[r2SCAN] Cs3Li3P2 (cesium lithium phosphide) (R-3m): lowest optical phonon at the zone centre (negative if imaginary) = 34.99 cm⁻¹, mean electronic relative permittivity = 5.132, long-wavelength refractive index (mean over directions) = 2.265, birefringence (extraordinary less ordinary index) = 0.032
[r2SCAN] Hf3SnO8 (P2): theoretical non-polar reference's band gap = 4.71 eV
[r2SCAN+rVV10 with HSE06 band edges] InAl2Sb3 (indium aluminum antimonide) (Cc): n type limit below conduction band = 0.10 eV
[r2SCAN] MgTa2O6 (magnesium tantalum oxide) (Pmn21), at 600 K: frequency below which heat is carried in 100 nm grains (50%) = 84 cm-1, frequency below which heat is carried in 100 nm grains (90%) = 213 cm-1
[r2SCAN] FeCu3Al6 intermetallic (P3m1): nearest neighbours (Fe–Al) = 2.40 Å, nearest neighbours (Cu–Al) = 2.44 Å
[r2SCAN+rVV10] CsPbInBr4 (I4mm): field gradient Vzz (Cs) = -4.40 ×10²¹ V/m², field gradient's asymmetry (Cs) = 0.00, quadrupole coupling size (Cs) = 0.365 MHz, highest NQR line (Cs) = 0.078 MHz, field gradient Vzz (Pb) = -5.83 ×10²¹ V/m², field gradient's asymmetry (Pb) = 0.00
[HSE06] LiMgP (lithium magnesium phosphide) (P-43m): theoretical least direct gap = 2.28 eV
[r2SCAN+U + SOC] SrNiO3 (P63mc): undoped conductivity over relaxation time (900 K) = 0.00020 ×10¹⁸ per Ω m s
[r2SCAN] CaCu2 (Imma): energy of formation = -0.09 eV per atom
[r2SCAN] Ni2In intermetallic (Fd-3m), on the lattice of Cu2In: net moment = 0.20 μB per atom
[r2SCAN shifted to the HSE06 gap] spinel MgIn2O4 (Fd-3m): onset of direct absorption at 10 per μm = 4.71 eV, direct absorption at 589 nm = 0.00 per μm, efficiency of an ideal solar cell 0.5 μm thick by direct absorption = 0.1 %
[MACE-MPA-0 (machine-learned potential)] BeZnSe2 (P-4m2): volume = 20.5 Å³ per atom